Calculated properties

When β-BiI in C2/m is calculated with PET-OMAD-S+D3(BJ) (machine-learned potential), the unit cell volume is 571.6 Å³, the number of formula units Z is 8 and the volume per atom is 35.73 Å³.